Q: What does DFT-r2SCAN give for interstitial N in LaPd2Al10 [Fmmm]?
A: The binding energy of one added N atom is 1.84 eV, the volume that one added N atom takes up is 1.4 Å³ and the change of the cell's net moment with one N atom added is 0.00 μB.

Task: estimate the DFT-r2SCAN result for Nᵢ in miassite (Rh₁₇S₁₅).
Answer: binding energy of one added N atom -2.48 eV, volume that one added N atom takes up 10.9 Å³ and change of the cell's net moment with one N atom added 0.00 μB